Calculated properties

formula & symmetry & method & remark & result & experiment \\
\hline
Cu2Mg3MnV4O16 & C2/m & r²SCAN+U & - & calculated density 4.10 g/cc; energy relative to competing phases 35 meV per atom & - \\
Ba3GaSe5 & P-1 & r²SCAN+rVV10 & - & calculated density 5.28 g/cc; energy relative to competing phases 35 meV per atom; energy of cohesion 4.39 eV atom⁻¹ & - \\
Rb2CaCoCl6 & R-3m & r²SCAN+U+rVV10 & - & calculated density 3.01 g/cc & - \\
non-crystalline Si15.8Al8.2B6.8Ti5O64.2 & - & r²SCAN+rVV10 & a learned potential made the glass & mass density (ρ) 2.493 g/cc; modulus of elasticity in tension 72.299 GPa; average cation CN 3.963; average bond length d_avg 1.654 angstrom; formation energy E_f -2.956 eV atom⁻¹ & - \\
Li4AgTiSi2O9 & P4mm & DFT-r2SCAN & - & calculated density 3.43 g/cc; energy of cohesion 5.34 eV atom⁻¹ & - \\
non-crystalline GeAsSe (atomic ratio Ge:As:Se = 30:5:65) & - & r²SCAN+rVV10 & a learned potential made the glass & mass density (ρ) 4.15 g/cc & - \\
MgTiO3 & I4/m & DFT-r2SCAN & - & calculated density 2.967 g/cc; mean nearest-neighbour distance 1.868 angstrom; length of lattice vector a 12.96 angstrom; length of lattice vector c 3.201 angstrom; mean distance d_avg of the 5 nearest atoms from the Mg site 2.081 angstrom & MgTiO3 (R-3): density 4 g/cm³ \\
Al2PBi & I-42d & DFT-r2SCAN & - & calculated density 4.785 g/cc; mean nearest-neighbour distance 2.479 angstrom; length of lattice vector a 5.912 angstrom; length of lattice vector c 11.67 angstrom; mean distance d_avg of the 4 nearest atoms from the Al site 2.559 angstrom & - \\
amorphous Si64Zr20Ge16 oxide & - & r²SCAN+rVV10 & a learned potential made the glass & mass density (ρ) 3.033 g/cc; modulus of elasticity in tension 68.926 GPa; average cation CN 4.325; average bond length d_avg 1.751 angstrom; formation energy E_f -2.878 eV atom⁻¹ & - \\
TaSe2 & P-6m2 & vdW-DF3-opt2 & - & calculated density 8.66 g/cc; energy relative to competing phases -55 meV per atom; density of states at the Fermi level 0.87 per eV per atom & density 8.665 g/cm³ (4Ha) \\
ScRhSe & F-43m & DFT-r2SCAN & - & calculated density 6.81 g/cc; energy relative to competing phases 215 meV per atom; energy of cohesion 5.16 eV atom⁻¹; density of states at the Fermi level 0.01 per eV per atom & - \\
gamma-LiIO3 & - & DFT-r2SCAN & - & calculated density 4.24 g/cc & LiIO3 (P63): density 4.502 g/cm³ (305 K) \\
NaSc2SbO6 & R3 & DFT-PBEsol & - & calculated density 4.510 g/cc; mean nearest-neighbour distance 2.043 angstrom; length of lattice vector a 5.388 angstrom; length of lattice vector c 14.53 angstrom; mean distance d_avg of the 6 nearest atoms from the Sb site 2.010 angstrom & - \\
Na7LiO4 & P-43m & DFT-PBEsol & - & calculated density 2.381 g/cc; mean nearest-neighbour distance 2.333 angstrom; length of lattice vector a 5.448 angstrom; average distance d_avg from Li to the 4 nearest atoms 2.281 angstrom; average distance d_avg from Na to the 4 nearest atoms 2.371 angstrom & - \\
CuNiPd3Se4 & P2_1 & DFT-r2SCAN & - & calculated density 7.68 g/cc; energy relative to competing phases 65 meV per atom; energy of cohesion 3.72 eV atom⁻¹; density of states at the Fermi level 0.41 per eV per atom & - \\
Ruddlesden–Popper Sr3Ru2O7 & Ccce & DFT-r2SCAN & - & calculated density 6.09 g/cc; energy relative to competing phases -1 meV per atom; energy of cohesion 5.39 eV atom⁻¹; density of states at the Fermi level 0.24 per eV per atom & - \\
non-crystalline Ta24.6Zr4.7O70.8 & - & r²SCAN+rVV10 & a learned potential made the glass & mass density (ρ) 7.30 g/cc & - \\
Mg2IrAuSb2 & P-4m2 & r²SCAN+rVV10 & - & calculated density 8.95 g/cc; energy relative to competing phases 14 meV per atom; energy of cohesion 3.92 eV atom⁻¹; density of states at the Fermi level 0.35 per eV per atom & - \\
MgSnN2 & P3m1 & r²SCAN+rVV10 & - & calculated density 5.72 g/cc; energy relative to competing phases 127 meV per atom; energy of cohesion 4.15 eV atom⁻¹ & - \\
V3OF11 & P-1 & r²SCAN+U+rVV10 & - & calculated density 3.45 g/cc & - \\
BaPd3O4 & Cmmm & DFT-r2SCAN & - & calculated density 6.687 g/cc; mean nearest-neighbour distance 2.126 angstrom; length of lattice vector a 5.830 angstrom; lattice parameter b 11.55 angstrom; length of lattice vector c 3.841 angstrom; mean distance d_avg of the 4 nearest atoms from the Pd site 2.035 angstrom & - \\
ScAg3Sb2 & P4mm & r²SCAN+rVV10 & - & calculated density 7.81 g/cc; energy relative to competing phases 30 meV per atom; energy of cohesion 3.57 eV atom⁻¹; density of states at the Fermi level 0.26 per eV per atom & - \\
amorphous Sb20Ge11Se51.1S17.9 & - & a learned potential & - & mass density (ρ) 4.347 g/cc; atomic number density 33.387 atoms/nm³ & - \\
C12H12CoN4O4 & C2/c & r²SCAN+rVV10 & elastically unstable & calculated density 1.78 g/cc & - \\